Calculated properties

formula, space group, functional, result
Ra2SrHf2O7, I4/mmm, HSE06, unit cell volume (Z = 2) 384.4 Å³
YScIrZn, F-43m, r2SCAN, unit cell volume (Z = 4) 307.1 Å³
tetragonal rutile tin dioxide, -, r2SCAN+D3(BJ)-ATM, cell volume V (Z = 2) 72.15 Å³
AgScSiSe4, I-4, PBE0, unit-cell volume 367.9 Å³; number of atoms in the cell 14
Zn2PI, P3m1, PET-OMat-S+D3(BJ) (machine-learned potential), volume of the conventional unit cell 100.6 Å³; number of formula units Z 1
tetragonal BaMoSe4, I4_1/a, r2SCAN, cell volume V 779.5 Å³; number of formula units Z 4; volume per atom 32.48 Å³
tetragonal Ni5GaP, P4/mmm, HSE03, unit cell volume 78.83 Å³; number of atoms in the cell 7
rhombohedral HgPb4, R-3m, r2SCAN, "volume of the unit cell (hexagonal axes, Z = 3) 449.7 Å³; volume per atom 29.98 Å³"
tetragonal InGa4Sb5, I-4m2, r2SCAN+SOC, unit cell volume 601.4 Å³; number of formula units Z 2
hexagonal zirconium nitride (ZrN), P-6m2, PBEsol, conventional cell volume 24.00 Å³; number of formula units Z 1
LiMgVO4, Cmcm, r2SCAN+U, unit cell volume 299.6 Å³; number of formula units Z 4
tetragonal VPd2Ag, P4/mmm, PBEsol, conventional cell volume (4 atoms) 58.40 Å³
monoclinic Mg2Cd4S4TeSe, Cm, MACE-MPA-0 (machine-learned potential), unit cell volume 661.3 Å³; number of formula units Z 2; volume per atom 27.55 Å³
tetragonal WMoS6, P4/mmm, PET-OMAD-S (machine-learned potential), volume of the conventional unit cell 199.4 Å³; number of formula units Z 1
orthorhombic FeScSe3, Ibam, r2SCAN+rVV10, unit-cell volume (40 atoms) 942.4 Å³
Y2NiSi2, C2/m, PBEsol, conventional cell volume 367.7 Å³; number of formula units Z 4
hexagonal NbPdGa, P6_3/mmc, optB86b-vdW, volume of the conventional unit cell (Z = 2) 93.69 Å³; volume per atom 15.62 Å³
PtPS, Pbcn, HSE06+D3, unit cell volume (Z = 8) 422.2 Å³; volume per atom 17.59 Å³
orthorhombic Ca3Ga4O9, Cmm2, r2SCAN, volume of the unit cell 1278 Å³; number of atoms in the cell 96
monoclinic Ir10CoNi, Cm, PET-OMat-S (machine-learned potential), unit cell volume (24 atoms) 337.7 Å³; volume per atom 14.07 Å³
Ca2Pb3As3O12Cl, P63/m, MACE-MPA-0 (machine-learned potential), unit cell volume (42 atoms) 673.6 Å³
anatase TiO2, I41/amd, revPBE, conventional cell volume 142.7 Å³; number of atoms in the cell 12
InBPAs, R3m, PBE, "conventional cell volume (hexagonal axes, 12 atoms) 235.6 Å³; volume per atom 19.64 Å³"
Rb2NiO2, I4/mmm, PBEsol, unit-cell volume 221.0 Å³; number of atoms in the cell 10